Computed values

DFT (LDA) gives NiCoFe2 (Pmmm, orthorhombic) a total magnetization of 6.03 μB per formula unit.
DFT-r2SCAN predicts that Mn2RhAuN (P4/mmm) has a total magnetization of 0.00 μB per formula unit.
DFT-r2SCAN predicts that Al2La (P6/mmm, hexagonal) has a total magnetization of 0.00 μB per formula unit.
revTPSS gives IrSi64 (R-3m, rhombohedral) a total magnetization of 0.00 μB per formula unit.
r²SCAN+U gives BiVO5P (P-1, triclinic) a total magnetization of 0.00 μB per formula unit.
DFT-r2SCAN predicts that Rh2Mg (Fd-3m, cubic) has a total magnetization of 0.00 μB per formula unit.
r²SCAN+rVV10 gives Fe2CaI6 (C2/m, monoclinic) (remark: another spin order may be lower) a total magnetization of 8.00 μB per formula unit.
rMS-RPBEl gives CuNiEu2As2 (P-6m2, hexagonal) (remark: another spin order may be lower) a total magnetization of 13.46 μB per formula unit.
r²SCAN+rVV10 predicts that Cu2ICl (P-3m1, trigonal) has a total magnetization of 0.00 μB per formula unit.
PBE0 gives BiRbCs2F6 (Fm-3m, cubic) a total magnetization of 0.00 μB per formula unit.
DFT-r2SCAN predicts that perovskite MgNaF3 (Pnma, orthorhombic) has a total magnetization of 0.00 μB per formula unit.
DFT-r2SCAN gives Co2BaB2 (I4/mmm, tetragonal) a total magnetization of 0.00 μB per formula unit.
BEEF-vdW predicts that Al2PdMn (P4/mmm, tetragonal) has a total magnetization of 2.06 μB per formula unit.
DFT-r2SCAN predicts that RuAl2Sn4 (P2/m) has a total magnetization of 0.00 μB per formula unit.
r²SCAN+rVV10 gives PHF4 (P212121, orthorhombic) a total magnetization of 0.00 μB per formula unit.
r²SCAN+rVV10 predicts that MoAs2O6 (Aea2, orthorhombic) has a total magnetization of 0.00 μB per formula unit.
DFT (LDA) gives orthorhombic EuF3 a total magnetization of 6.0 μB per formula unit.
r²SCAN+U gives SrNp2F11 (Ibam) a total magnetization of 5.00 μB per formula unit.
r²SCAN+U gives Sn2Ni5Li5O12 (C2, monoclinic) a total magnetization of 0.00 μB per formula unit.
HSEsol predicts that SnIr2U2 (P4/mbm, tetragonal) (remark: other calculations of this phase find no net moment) has a total magnetization of 4.26 μB per formula unit.
DFT-r2SCAN predicts that AlNi2P (P21/c, monoclinic) has a total magnetization of 0.00 μB per formula unit.
DFT-r2SCAN gives MgAu2O4 (I41/a) a total magnetization of 0.00 μB per formula unit.
DFT-HSE06 predicts that CuLuSrSe3 (Cmcm, orthorhombic) has a total magnetization of 0.00 μB per formula unit.
DFT-HSE06 predicts that ZnBa2TeO6 (Fm-3m, cubic) has a total magnetization of 0.00 μB per formula unit.
DFT-r2SCAN gives Cu2LuO4 (C2/c, monoclinic) a total magnetization of 0.00 μB per formula unit.
r²SCAN+U gives WMnMg2O6 (P21/c, monoclinic) a total magnetization of 0.00 μB per formula unit.
DFT-PBEsol gives Sn4PdFe (I422, tetragonal) (remark: another spin order may be lower) a total magnetization of 1.13 μB per formula unit.
DFT-r2SCAN predicts that InMnVF6 (P-31c) (remark: another spin order may be lower) has a total magnetization of 7.00 μB per formula unit.
DFT (LDA) gives Ga3Np (P4/mmm, tetragonal) (remark: not the ground state) a total magnetization of 0.00 μB per formula unit.
DFT-r2SCAN predicts that WC-type HfS has a total magnetization of 0.00 μB per formula unit.
DFT-HSE06 gives Sc2Cu2Ba3O5Te2 (I4/mmm, tetragonal) a total magnetization of 0.00 μB per formula unit.
r²SCAN+rVV10 predicts that Zn2NaRbP2 (Pmma, orthorhombic) has a total magnetization of 0.00 μB per formula unit.